r²SCAN, on the structure from HSEsol, of the electrons alone, at long wavelengths run on AlNd₃Se₆ in No. 36 finished: refractive index in r2SCAN = 2.594, birefringence in r2SCAN = 0.074